First-principles data

- Mn2CoS2O4 in Cm, -0.8% strain applied along the [010] axis: PBEsol+DMFT largest lasting moment of a d shell in the paramagnet 3.032 μB, largest instantaneous moment of a d shell 3.247 μB
- ZnAl4As4Se in R3m: r²SCAN distance to the next valence band 0.00 eV
- thallium protactinium selenide (Tl5PaSe5) in C2/m: r2SCAN+rVV10 mean Bader charge (Tl) 0.52 e, mean Bader charge (Pa) 2.13 e, mean Bader charge (Se) -0.94 e
- intermetallic VAu4 in C2/m: PBEsol+DMFT largest lasting moment of a d shell in the paramagnet 2.630 μB, largest instantaneous moment of a d shell 3.002 μB
- Mn3ZnGa2 in P4/mmm: r²SCAN (remark: metallic, and in good metals electrons carry most of the heat) bulk over shear modulus 1.61, longitudinal sound speed 4.76 km/s, transverse sound speed 2.77 km/s, mean sound speed 3.07 km/s, Debye temperature 379 K, minimum lattice thermal conductivity 0.98 W/(m K)
- Mn(OH)Br in C2/m: r2SCAN+U+rVV10 hole density of states mass 12 m_e, effective density of valence states at 300 K 1e+21 per cm³, distance to the next valence band of its spin 0.01 eV
- NiAs-type TiSb: r²SCAN (remark: metallic, and in good metals electrons carry most of the heat) bulk over shear modulus 1.98, longitudinal sound speed 4.99 km/s, transverse sound speed 2.74 km/s, mean sound speed 3.05 km/s, Debye temperature 324 K, minimum lattice thermal conductivity 0.74 W/(m K)
- intermetallic TiFeNiAl in F-43m: r²SCAN magnetic moment 0.00 μB/atom
- scandium silicide (Sc5Si6) in Cmmm: r²SCAN width of the hyperbolic range of photon energy 0.00 eV, chroma C* 5, lightness L* 76, redness a* 1, yellowness b* 5, least plasma energy over polarisations 2.26 eV
- Zr4RhPd in P4/mcc: r²SCAN volume 20.0 Å³/atom
- barium palladium antimonide (BaPd3Sb) in Imma: r²SCAN electrons per atom (filled shells, Sb 5p) 3.8, band centre from the Fermi level (filled shells, Sb 5p) -3.36 eV
- La2Cu2O2TeSe in P4mm: r²SCAN (remark: without LO-TO splitting) highest zone-center phonon 426 cm-1
- amorphous Hf57Zr23Ta15Si5 oxide: r2SCAN+rVV10 (remark: a learned potential made the glass; this method failed its lab check; its conductivities tend to be low) Allen-Feldman thermal conductivity (600 K) 1.00 W/(m K)
- Er3Cu4Si4 in Immm: r²SCAN electrons per atom (filled shells, Er 5d) 2.4, band centre from the Fermi level (filled shells, Er 5d) -2.89 eV, electrons per atom (filled shells, Cu 3d) 9.7, band centre from the Fermi level (filled shells, Cu 3d) -3.54 eV, electrons per atom (filled shells, Si 3p) 3.3, band centre from the Fermi level (filled shells, Si 3p) -3.06 eV
- strontium manganese iridium germanide (SrMnIrGe2) in I-4m2: r²SCAN (remark: metallic, and in good metals electrons carry most of the heat) bulk over shear modulus 1.50, longitudinal sound speed 4.29 km/s, transverse sound speed 2.55 km/s, mean sound speed 2.82 km/s, Debye temperature 314 K, minimum lattice thermal conductivity 0.73 W/(m K)
- MgZnTeSe in R3m: r2SCAN+rVV10 shear modulus 19.9 GPa, Young's modulus 52.7 GPa, Poisson ratio 0.33, density 4.51 g/cm³, hydrostatic bulk modulus 50.6 GPa, universal anisotropy index 0.99